First-principles data

monoclinic Cu1 Fe2 Se4 (C2/m, No. 12) / PBEsol+DMFT / Sommerfeld coefficient γ: 114.94 mJ/(mol K²)
Ni3C (R-3c) / r2SCAN / constant-volume heat capacity at 50 K: 15.2 J/(mol K) / constant-volume heat capacity at 100 K: 43.2 J/(mol K) / constant-volume heat capacity at 200 K: 69.2 J/(mol K) / constant-volume heat capacity at 298 K: 81.2 J/(mol K) / constant-volume heat capacity at 600 K: 94.0 J/(mol K) / constant-volume heat capacity at 1000 K: 97.6 J/(mol K)
triclinic Al1 O6 Ti2 V1 (P1, No. 1) / r2SCAN+U / constant-volume heat capacity at 50 K: 10 J/(mol K) / constant-volume heat capacity at 100 K: 51 J/(mol K) / constant-volume heat capacity at 200 K: 136 J/(mol K) / constant-volume heat capacity at 298 K: 183 J/(mol K) / constant-volume heat capacity at 600 K: 229 J/(mol K) / constant-volume heat capacity at 1000 K: 242 J/(mol K)
orthorhombic Co1 Nb2 Ni1 V2 (Amm2, No. 38) / r2SCAN+DMFT at 600 K with a fixed double counting / magnetic-ion share of the DMFT DOS at the gap edge where that share is smaller (0 if gapless or if a wide band sets the gap): 0.00 % / electronic heat capacity coefficient by DMFT: 16.50 mJ/(mol K²)
orthorhombic Bi2 Cd1 Np1 O8 (Cmmm, No. 65) / r2SCAN / E_above_hull: 74 meV atom⁻¹ / atomization energy per atom: 4.46 eV atom⁻¹ / electronic density of states at the Fermi level N(EF): 0.14 per eV per atom / γ_bare: 3.8 mJ/(mol K²) / ρ_calc: 8.36 g cm⁻³ / spin-orbit-corrected formation energy per atom: -1.669 eV atom⁻¹
orthorhombic Cu1 Ni6 Zn5 (Immm, No. 71) / r2SCAN / E_above_hull: 6 meV atom⁻¹ / atomization energy per atom: 3.47 eV atom⁻¹ / electronic density of states at the Fermi level N(EF): 0.28 per eV per atom / γ_bare: 7.9 mJ/(mol K²) / ρ_calc: 8.99 g cm⁻³
monoclinic Al1 Ba2 N3 Ni1 (P21/c, No. 14) / PET-OMat, harmonic, at constant volume, on a structure that the potential relaxed and DFT didn't / MLIP harmonic CV(298 K): 142.1 J/(mol K)
tetragonal Cd1 Gd2 Pd2 (P4/mbm, No. 127) / r2SCAN / E_above_hull: 0.0 meV atom⁻¹ / atomization energy per atom: 4.23 eV atom⁻¹ / electronic density of states at the Fermi level N(EF): 0.63 per eV per atom / γ_bare: 7.40 mJ/(mol K²) / ρ_calc: 9.49 g cm⁻³
trigonal Al4 C4 Hf1 (P-3m1, No. 164) / r2SCAN / volume V at room temperature: 11.79 Å3/atom / density at room temperature: 5.23 g cm⁻³ / static-lattice bulk modulus: 188 GPa / bulk modulus K at T = 0 K: 183 GPa / bulk modulus K at room temperature: 181 GPa / heat capacity Cp at room temperature: 156.6 J/(mol K)
tetragonal Ba1 Cu1 O2 Se1 Sr1 (I4/mmm, No. 139), biaxial ε∥ = +1.5%, (001) plane / PBEsol+DMFT / Sommerfeld coefficient γ: 4.956 mJ/(mol K²)
tetragonal Au1 Te2 Zn1 (I-42d, No. 122) / r2SCAN+rVV10 / E_above_hull: 132 meV atom⁻¹ / atomization energy per atom: 2.80 eV atom⁻¹ / electronic density of states at the Fermi level N(EF): 0.66 per eV per atom / γ_bare: 6.20 mJ/(mol K²) / ρ_calc: 7.48 g cm⁻³ / spin-orbit-corrected formation energy per atom: -0.175 eV atom⁻¹
monoclinic Co1 Ir1 Te4 (P2/m, No. 10) / r2SCAN+rVV10 / E_above_hull: 41 meV atom⁻¹ / atomization energy per atom: 3.99 eV atom⁻¹ / electronic density of states at the Fermi level N(EF): 0.51 per eV per atom / γ_bare: 7.26 mJ/(mol K²) / ρ_calc: 8.97 g cm⁻³ / spin-orbit-corrected formation energy per atom: -0.225 eV atom⁻¹